Calculated properties

Er5Sb3 (Pnma, no. 62) was studied in r²SCAN+rVV10, where its free-carrier plasma energy without interband screening equals 1.45 eV, its lowest of the three principal unscreened plasma energies equals 1.34 eV, its lowest bulk plasmon energy equals 15.02 eV, its absorptance averaged over the solar spectrum in the opaque limit equals 54 %, its VLT (10 nm film) equals 39 % and its energy width ΔE of the hyperbolic window equals 0.00 eV. Within DFT-r2SCAN, Yb2Cd(BO3)2 (C2/m, no. 12) is found to have a free-carrier plasma energy without interband screening of 0.92 eV, a lowest of the three principal unscreened plasma energies of 0.81 eV, an absorptance averaged over the solar spectrum in the opaque limit of 88 %, a VLT (10 nm film) of 91 %, an energy width ΔE of the hyperbolic window of 0.00 eV and an average interband ε₂ between 800 and 2500 nm of 2.6. Within DFT-r2SCAN, La2Ga3 (Cmcm, no. 63) is found to have a free-carrier plasma energy without interband screening of 2.29 eV, a lowest of the three principal unscreened plasma energies of 1.76 eV, a lowest bulk plasmon energy of 12.72 eV, an absorptance averaged over the solar spectrum in the opaque limit of 49 %, a VLT (10 nm film) of 24 % and an energy width ΔE of the hyperbolic window of 0.00 eV. YIrAl (Pbcm, no. 57) was studied in DFT-r2SCAN, where its free-carrier plasma energy without interband screening equals 3.48 eV, its lowest of the three principal unscreened plasma energies equals 2.06 eV, its lowest bulk plasmon energy equals 16.21 eV, its absorptance averaged over the solar spectrum in the opaque limit equals 47 %, its VLT (10 nm film) equals 24 % and its energy width ΔE of the hyperbolic window equals 0.00 eV. Within DFT-r2SCAN, Fe4Rh (I4/mmm) is found to have a free-carrier plasma energy without interband screening of 5.64 eV, a lowest of the three principal unscreened plasma energies of 5.58 eV, a lowest bulk plasmon energy of 8.87 eV, an absorptance averaged over the solar spectrum in the opaque limit of 39 %, a VLT (10 nm film) of 19 % and an energy width ΔE of the hyperbolic window of 0.00 eV. Within DFT-r2SCAN, MnPd2Zn (I4/mmm) is found to have a free-carrier plasma energy without interband screening of 3.52 eV, a lowest of the three principal unscreened plasma energies of 3.40 eV, a localised surface plasmon Q factor (−ε1/ε2) for 633 nm light of 0.15, an absorptance averaged over the solar spectrum in the opaque limit of 38 %, a VLT (10 nm film) of 17 % and an energy width ΔE of the hyperbolic window of 0.00 eV. ScPd4Ag (C2/m, no. 12) was studied in DFT-r2SCAN, where its free-carrier plasma energy without interband screening equals 4.44 eV, its lowest of the three principal unscreened plasma energies equals 3.49 eV, its lowest bulk plasmon energy equals 8.70 eV, its absorptance averaged over the solar spectrum in the opaque limit equals 42 %, its VLT (10 nm film) equals 18 % and its energy width ΔE of the hyperbolic window equals 0.00 eV. Within DFT-r2SCAN, MnRh2Cu (P4/mmm, no. 123) is found to have a free-carrier plasma energy without interband screening of 5.83 eV, a lowest of the three principal unscreened plasma energies of 5.18 eV, a localised surface plasmon Q factor (−ε1/ε2) for 633 nm light of 0.12, an absorptance averaged over the solar spectrum in the opaque limit of 31 %, a VLT (10 nm film) of 15 % and an energy width ΔE of the hyperbolic window of 0.00 eV. Within DFT-r2SCAN, LaCu2SbAs (P4/nmm) is found to have a free-carrier plasma energy without interband screening of 3.93 eV, a lowest of the three principal unscreened plasma energies of 1.89 eV, a lowest bulk plasmon energy of 14.68 eV, an absorptance averaged over the solar spectrum in the opaque limit of 47 %, a VLT (10 nm film) of 21 % and an energy width ΔE of the hyperbolic window of 0.00 eV. Within DFT-r2SCAN, Mg2ScTa3N6 (C2/m, no. 12) is found to have a free-carrier plasma energy without interband screening of 5.01 eV, a lowest of the three principal unscreened plasma energies of 3.39 eV, a lowest bulk plasmon energy of 2.43 eV, a width of the transparent region above the plasmon frequency of 0.00 eV, a localised surface plasmon Q factor (−ε1/ε2) for 633 nm light of 1.0 and an absorptance averaged over the solar spectrum in the opaque limit of 46 %. MnCoAs (P-62m) was studied in DFT-r2SCAN, where its free-carrier plasma energy without interband screening equals 3.41 eV, its lowest of the three principal unscreened plasma energies equals 2.90 eV, its lowest bulk plasmon energy equals 20.67 eV, its absorptance averaged over the solar spectrum in the opaque limit equals 46 %, its VLT (10 nm film) equals 23 % and its energy width ΔE of the hyperbolic window equals 0.00 eV. Within DFT-r2SCAN, CaAu4Zn9 (I4/mcm, no. 140) is found to have a free-carrier plasma energy without interband screening of 4.64 eV, a lowest of the three principal unscreened plasma energies of 4.36 eV, a lowest bulk plasmon energy of 10.52 eV, a localised surface plasmon Q factor (−ε1/ε2) for 633 nm light of 0.54, an absorptance averaged over the solar spectrum in the opaque limit of 27 % and a VLT (10 nm film) of 21 %. ScMgZn2 (P63/mmc, no. 194) was studied in DFT-r2SCAN, where its free-carrier plasma energy without interband screening equals 3.59 eV, its lowest of the three principal unscreened plasma energies equals 3.23 eV, its lowest bulk plasmon energy equals 12.61 eV, its localised surface plasmon Q factor (−ε1/ε2) for 633 nm light equals 0.05, its absorptance averaged over the solar spectrum in the opaque limit equals 45 % and its VLT (10 nm film) equals 26 %. Within DFT-r2SCAN, In2Ga7Sn (Cmmm) is found to have a free-carrier plasma energy without interband screening of 7.06 eV, a lowest of the three principal unscreened plasma energies of 5.92 eV, a lowest bulk plasmon energy of 12.76 eV, a localised surface plasmon Q factor (−ε1/ε2) for 633 nm light of 1.3, an absorptance averaged over the solar spectrum in the opaque limit of 16 % and a VLT (10 nm film) of 11 %. Within DFT-r2SCAN, Ca8Mg2Ag (C2/m) is found to have a free-carrier plasma energy without interband screening of 3.28 eV, a lowest of the three principal unscreened plasma energies of 3.18 eV, a lowest bulk plasmon energy of 9.23 eV, a localised surface plasmon Q factor (−ε1/ε2) for 633 nm light of 1.6, an absorptance averaged over the solar spectrum in the opaque limit of 27 % and a VLT (10 nm film) of 59 %. Within DFT-r2SCAN, Rh2HfSn (I4/mmm, no. 139) is found to have a free-carrier plasma energy without interband screening of 2.90 eV, a lowest of the three principal unscreened plasma energies of 2.04 eV, a lowest bulk plasmon energy of 14.20 eV, an absorptance averaged over the solar spectrum in the opaque limit of 50 %, a VLT (10 nm film) of 18 % and an energy width ΔE of the hyperbolic window of 0.00 eV. Within DFT-r2SCAN, Ca3Cu4Sb4 (P-3m1) is found to have a free-carrier plasma energy without interband screening of 3.15 eV, a lowest of the three principal unscreened plasma energies of 1.03 eV, a lowest bulk plasmon energy of 13.62 eV, an absorptance averaged over the solar spectrum in the opaque limit of 57 %, a VLT (10 nm film) of 34 % and an energy width ΔE of the hyperbolic window of 0.43 eV. Within r²SCAN+U, Sr2MnAlO6 (Fm-3m) is found to have a free-carrier plasma energy without interband screening of 2.35 eV, a lowest bulk plasmon energy of 1.28 eV, a width of the transparent region above the plasmon frequency of 1.77 eV, an absorptance averaged over the solar spectrum in the opaque limit of 74 %, a VLT (10 nm film) of 96 % and an average interband ε₂ between 800 and 2500 nm of 1.7. Within DFT-r2SCAN, Sc6Ru5Ge (Immm, no. 71) is found to have a free-carrier plasma energy without interband screening of 4.01 eV, a lowest of the three principal unscreened plasma energies of 2.86 eV, a lowest bulk plasmon energy of 13.06 eV, an absorptance averaged over the solar spectrum in the opaque limit of 42 %, a VLT (10 nm film) of 31 % and an energy width ΔE of the hyperbolic window of 0.00 eV. Within DFT-r2SCAN, Zr4Ni7Ge6 (Im-3m, no. 229) is found to have a free-carrier plasma energy without interband screening of 2.46 eV, a lowest bulk plasmon energy of 17.66 eV, an absorptance averaged over the solar spectrum in the opaque limit of 47 %, a VLT (10 nm film) of 23 % and an average interband ε₂ between 800 and 2500 nm of 25. Within DFT-r2SCAN, HfPt (Pnma, no. 62) is found to have a free-carrier plasma energy without interband screening of 3.36 eV, a lowest of the three principal unscreened plasma energies of 3.13 eV, a lowest bulk plasmon energy of 13.87 eV, an absorptance averaged over the solar spectrum in the opaque limit of 48 %, a VLT (10 nm film) of 25 % and an energy width ΔE of the hyperbolic window of 0.00 eV. Within DFT-r2SCAN, HfIr4Zn2Sn (P4/mmm, no. 123) is found to have a free-carrier plasma energy without interband screening of 4.15 eV, a lowest of the three principal unscreened plasma energies of 3.65 eV, a lowest bulk plasmon energy of 18.98 eV, an absorptance averaged over the solar spectrum in the opaque limit of 45 %, a VLT (10 nm film) of 26 % and an energy width ΔE of the hyperbolic window of 0.00 eV. Within DFT-r2SCAN, MgAg3Au2 (Cmmm, no. 65) is found to have a free-carrier plasma energy without interband screening of 7.70 eV, a lowest of the three principal unscreened plasma energies of 7.47 eV, a localised surface plasmon Q factor (−ε1/ε2) for 633 nm light of 3.3, an absorptance averaged over the solar spectrum in the opaque limit of 15 %, a VLT (10 nm film) of 46 % and an energy width ΔE of the hyperbolic window of 0.00 eV. LiCa2Rh3 (R-3m, no. 166) was studied in DFT-r2SCAN, where its free-carrier plasma energy without interband screening equals 4.48 eV, its lowest of the three principal unscreened plasma energies equals 1.72 eV, its lowest bulk plasmon energy equals 9.01 eV, its localised surface plasmon Q factor (−ε1/ε2) for 633 nm light equals 0.01 and its absorptance averaged over the solar spectrum in the opaque limit equals 39 %.